Calculated properties

| Formula | Symmetry | Theory | Remark | Result |
|---|---|---|---|---|
| Li<sub>4</sub>Fe<sub>2</sub>SiO<sub>7</sub> | #2 | r²SCAN+U shifted to the HSE06 gap | - | photon energy hν at the 1 per micron onset of direct absorption 3.71 eV; calculated absorption onset relative to the band gap 0.32 eV; photon energy hν at the 10 per micron onset of direct absorption 4.33 eV; direct-transition absorption coefficient α(589 nm) 0.00 per μm; ideal solar cell efficiency for a 0.5 μm thick absorber with direct absorption only 0.7 % |
| Sc<sub>2</sub>PuBr<sub>6</sub> | #12 | r²SCAN+rVV10 | - | m<sub>h</sub>* (∥ a) 1.2 m0; hole mass along the b-axis 2.3 m0 |
| SrCaIr<sub>2</sub>Fe<sub>2</sub>Ge<sub>4</sub> | #21 | PBEsol | doubtful: it relaxed to a cell whose proportions differ from the given one's by over 8% | net magnetic moment μ 0.15 μB per atom |
| Ag2CdSiTe3S | Cm | r²SCAN+rVV10 and r²SCAN | signs depend on the cell's orientation | piezoelectric coefficient d<sub>11</sub> 2.4 pC/N; piezoelectric coefficient d<sub>12</sub> -0.9 pC/N; piezoelectric coefficient d<sub>13</sub> -0.7 pC/N; piezoelectric coefficient d<sub>15</sub> -8.6 pC/N; piezoelectric coefficient d<sub>24</sub> 8.3 pC/N; piezoelectric coefficient d<sub>26</sub> 4.4 pC/N |
| LiYbW<sub>2</sub>O<sub>8</sub> | #13 | r2SCAN | - | elastic tensor component C<sub>11</sub> 208 GPa; elastic tensor component C<sub>12</sub> 66.2 GPa; elastic tensor component C<sub>13</sub> 80.8 GPa; elastic tensor component C<sub>22</sub> 124 GPa; elastic tensor component C<sub>23</sub> 65.9 GPa; elastic tensor component C<sub>33</sub> 189 GPa |
| Ag3Ge5P6 | I-43m | r2SCAN | - | elastic tensor component C<sub>11</sub> 110 GPa; elastic tensor component C<sub>12</sub> 55.2 GPa; elastic tensor component C<sub>44</sub> 53.1 GPa |
| PdNiSn4 | R-3m | HSE06 | - | minimum optical phonon frequency ω<sub>min</sub> at the Γ point (imaginary modes negative) 62.90 cm-1 |
| tetragonal CaO<sub>2</sub>(001) covered by α-Al(111) | - | r²SCAN+rVV10 with HSE06 band edges | this method failed a lab check: a barrier's change between two metals on one substrate | n-type barrier height 1.95 eV; p-type barrier height 3.16 eV |
| In2Se | C2/m | r²SCAN+rVV10 | - | selenium electric field gradient (V<sub>zz</sub>) -3.98 ×10²¹ V/m²; Se quadrupolar asymmetry parameter η<sub>Q</sub> 0.32 |
| SrZn<sub>3</sub>Ti<sub>4</sub>O<sub>12</sub> | #204 | r2SCAN | - | formation energy relative to the convex hull 50 meV per atom; cohesion energy 5.76 eV per atom; calculated density 5.32 g cm⁻³ |
| C<sub>12</sub>H<sub>18</sub>O<sub>4</sub> | #2 | r²SCAN+rVV10 | - | Bader partial charge averaged over C sites 0.31 e; Bader partial charge averaged over H sites 0.06 e; Bader partial charge averaged over O sites -1.22 e |
| benitoite-type BaTiSi<sub>3</sub>O<sub>9</sub>(0001) covered by cubic HfN(100) | - | r²SCAN+rVV10 | - | shortest nearest-neighbor distance across the interface 1.95 Å; interface dipole potential step ΔV -2.29 eV |